GGA-PBEsol predicts that rhombohedral Sr2AsI (R-3m, no. 166) has a unit cell volume (hexagonal axes) of 415.6 Å³ and a number of formula units Z of 3.
PET-OMat-S (machine-learned potential) gives tetragonal AlV (P4/mmm, no. 123) a unit cell volume (2 atoms) of 28.56 Å³.
r²SCAN+D3(BJ) gives orthorhombic CI4 (Cmc2_1, no. 36) a unit cell volume (20 atoms) of 786.2 Å³.
r²SCAN+rVV10 predicts that Sc2S2BrCl (Pmm2) has a unit cell volume of 144.8 Å³ and a number of formula units Z of 1.
vdW-DF-cx gives tetragonal LaBiAl2O6 (P4_2/mcm, no. 132) a unit cell volume (20 atoms) of 217.8 Å³ and a volume per atom of 10.89 Å³.
r²SCAN gives Zn3ScN3 (Pnma) a unit cell volume (Z = 4) of 326.2 Å³.
r²SCAN predicts that rhombohedral AuInSe2 (R3m, no. 160) has a unit cell volume (hexagonal axes) of 273.9 Å³ and a number of formula units Z of 3.
TPSS predicts that hexagonal VSn (P6/mmm, no. 191) has a unit cell volume (Z = 3) of 117.7 Å³.
r²SCAN predicts that rhombohedral GaNb3N6 (R3, no. 146) has a unit cell volume (hexagonal axes, Z = 3) of 341.4 Å³.
r²SCAN+rVV10 gives cubic Na2Hg2S3 (I2_13, no. 199) a unit cell volume (Z = 4) of 852.6 Å³ and a volume per atom of 30.45 Å³.
HSE gives triclinic MgAlGaS2Se2 (P1, no. 1) a unit cell volume (7 atoms) of 168.1 Å³.
GFN1-xTB (tight binding) predicts that cubic CSi7 (P-43m, no. 215) has a unit cell volume of 151.1 Å³, a number of formula units Z of 1 and a volume per atom of 18.89 Å³.